crystal  space group  system  functional  E_form (EF at midgap) [eV]
BaY2Te4  Pnma  F on Te's site, site 4c at 0.37 0.25 0.53, in the growth that favours it most  r²SCAN+rVV10 with HSE06 band edges  0.77